Computed values

Crystal & Space group & Theory & Result \\
\hline
Ca3PdO4 & C2/m & r²SCAN & density 4.53 g/cm³; energy above competing phases 90 meV/atom; cohesive energy 5.22 eV/atom \\
PdCuH & P2$_{1}$3 & r²SCAN & density 9.59 g/cm³; energy above competing phases 97 meV/atom; cohesive energy 3.44 eV/atom; states at Fermi level 0.20 per eV per atom \\
CaEu$_{4}$N$_{3}$ & R3m & r²SCAN & density 6.37 g/cm³; energy above competing phases 10 meV/atom; cohesive energy 4.13 eV/atom; states at Fermi level 0.94 per eV per atom \\
Y$_{2}$O$_{2}$BrCl & R3m & r²SCAN & density 4.35 g/cm³; energy above competing phases 8 meV/atom \\